Calculated properties

Ac2GeF2 (P-3m1) was studied in r²SCAN, where its cell volume V (5 atoms) equals 126.1 Å³ and its volume per atom equals 25.21 Å³.
Within r2SCAN+rVV10, ZrMo₂O₈ (C2/c) is found to have a cell volume V of 566.7 Å³ and a number of atoms in the cell of 44.
Ni₃Sb (I4/mmm) was studied in MACE-MPA-0 (machine-learned potential), where its cell volume V equals 102.6 Å³ and its number of atoms in the cell equals 8.
Ca₅ZnO₆ (P-6m2) was studied in r²SCAN, where its cell volume V (Z = 1) equals 188.9 Å³.